Simulation summary

AlB2-type MoB2 / GGA-PBEsol / unit cell volume: 25.92 Å³ / number of atoms in the cell: 3 / volume per atom: 8.639 Å³